BiSr₄SbO (I4mm) was studied in r²SCAN, where its static dielectric constant equals 17.9.